Calculated properties

## MoMn4Ir intermetallic (#216)
r2SCAN results
Re(ε) at 633 nm: -0.90
imaginary permittivity ε″ at 633 nm: 39